Computed values

Ca$_3$Pt$_4$Si$_2$ (space group #12) was studied in r2SCAN, where its field gradient Vzz (Si) equals 3.17 ×10²¹ V/m² and its field gradient's asymmetry (Si) equals 0.73.
Within r2SCAN, Re3HS4 (space group C2/m) is found to have a field gradient Vzz (H) of 1.86 ×10²¹ V/m², a field gradient's asymmetry (H) of 0.01, a quadrupole coupling size (H) of 0.129 MHz and a highest NQR line (H) of 0.097 MHz.